Simulation summary

At the GGA-PBEsol level, HfNb2TiSi8 (space group Amm2, no. 38) shows a unit cell volume (24 atoms) of 356.2 Å³.
At the GGA-PBE level, Ti2SiGe3 (space group C2) shows a unit cell volume (12 atoms) of 189.7 Å³ and a volume per atom of 15.81 Å³.
At the TM level, Pd4Zn3Al (space group I4/mmm) (remark: doubtful: the cell isn't fully relaxed) shows a unit cell volume (16 atoms) of 221.4 Å³.
At the GGA-PBEsol level, HfNiSn half-Heusler shows a unit cell volume of 220.1 Å³ and a number of atoms in the cell of 12.
According to r2SCANh, Mg15PtHf16N32 (space group P-4m2) has a unit cell volume of 718.1 Å³ and a number of formula units Z of 1.
According to r2SCAN+D4, Sb2Se2Te (space group R-3m, no. 166) has a unit cell volume (hexagonal axes, 15 atoms) of 435.1 Å³.
According to HSE06 hybrid DFT, Th7Rh3 (space group P63mc, no. 186) has a unit cell volume (Z = 2) of 544.6 Å³ and a volume per atom of 27.23 Å³.
At the r2SCAN meta-GGA level, ScMgZr2C (space group P4/mmm) shows a unit cell volume of 97.05 Å³ and a number of formula units Z of 1.
According to r2SCAN+rVV10, FeIBr (space group P2221, no. 17) has a unit cell volume (6 atoms) of 196.7 Å³ and a volume per atom of 32.79 Å³.
At the GGA-PBEsol level, OsNi5 (space group Cmmm, no. 65) shows a unit cell volume (Z = 2) of 131.6 Å³.
According to PET-OMat-S (machine-learned potential), Ta4CuPt3Al8 (space group Immm, no. 71) has a unit cell volume of 508.7 Å³ and a number of atoms in the cell of 32.
According to HSE06 hybrid DFT, Sc2AsTe (space group P63/mmc) has a unit cell volume of 180.8 Å³ and a number of formula units Z of 2.
At the DFT-LDA level, Y2CoNiSe6 (space group R-3, no. 148) shows a unit cell volume (hexagonal axes, Z = 3) of 556.6 Å³ and a volume per atom of 18.55 Å³.
At the HSE06 hybrid DFT level, K3MgCdBiO6 (space group C2, no. 5) shows a unit cell volume (Z = 2) of 347.0 Å³.
At the r2SCAN+U level, Co3As2O6 (space group I-43m) shows a unit cell volume of 669.2 Å³ and a number of formula units Z of 4.
At the GGA-PBEsol level, Ba4La4SbAs3 (space group Amm2, no. 38) (remark: doubtful: it relaxed to a cell whose proportions differ from the given one's by over 8%) shows a unit cell volume of 792.0 Å³, a number of formula units Z of 2 and a volume per atom of 33.00 Å³.
At the GGA-PBEsol level, CuAuAl2Se4 (space group I-4, no. 82) shows a unit cell volume of 359.8 Å³ and a number of atoms in the cell of 16.
At the r2SCAN meta-GGA level, Ti5W2B10C2 (space group R-3m) shows a unit cell volume (hexagonal axes, Z = 3) of 505.6 Å³.
At the r2SCAN meta-GGA level, Lu3La3Ga2O10 (space group Fmm2) shows a unit cell volume (Z = 4) of 1014 Å³.
According to GGA-PBEsol, BaBiAgSSe2 (space group Cmcm, no. 63) has a unit cell volume (24 atoms) of 616.8 Å³.
According to r2SCAN meta-GGA, Hg2Sn2AsSb3 (space group C2, no. 5) has a unit cell volume of 532.7 Å³, a number of formula units Z of 2 and a volume per atom of 33.29 Å³.
At the PET-OMAD-S (machine-learned potential) level, Pd2In (space group Pnma, no. 62) shows a unit cell volume (12 atoms) of 194.1 Å³.
At the r2SCAN+rVV10 level, C12H6Li2O4 (space group P21/c, no. 14) shows a unit cell volume of 447.4 Å³ and a number of atoms in the cell of 48.
According to r2SCAN+D3(BJ), half-Heusler NaZnSb has a unit cell volume of 269.7 Å³ and a number of formula units Z of 4.
At the r2SCAN+rVV10 level, Li2Bi (space group Cmcm, no. 63) shows a unit cell volume of 511.2 Å³, a number of atoms in the cell of 24 and a volume per atom of 21.30 Å³.
At the r2SCAN meta-GGA level, Ti5Mo2C3N4 (space group R3m) shows a unit cell volume (hexagonal axes, 42 atoms) of 412.4 Å³.
According to HSE06 hybrid DFT, La2ZnNiO6 (space group P21/c, no. 14) has a unit cell volume (20 atoms) of 230.4 Å³ and a volume per atom of 11.52 Å³.
According to r2SCAN meta-GGA, Hf4Cr3Al5 (space group P-6m2) has a unit cell volume of 199.9 Å³, a number of atoms in the cell of 12 and a volume per atom of 16.66 Å³.
At the PET-OMat-S (machine-learned potential) level, Ca4CdAg3 (space group Im-3m) shows a unit cell volume (Z = 2) of 425.9 Å³.
At the PBE+D3 level, 4H-SnS2 (space group P63mc) shows a unit cell volume of 139.3 Å³ and a number of atoms in the cell of 6.
At the r2SCAN meta-GGA level, ZrMoSi (space group Pnma, no. 62) shows a unit cell volume (12 atoms) of 202.3 Å³ and a volume per atom of 16.86 Å³.
According to GGA-PBEsol, Zr2WNb2C5 (space group R-3m, no. 166) has a unit cell volume (hexagonal axes) of 686.4 Å³ and a number of formula units Z of 6.